Computed values

SrCo2Ga5 [Immm] was studied in PBEsol, where its Debye temperature derived from elastic moduli equals 321.6 K.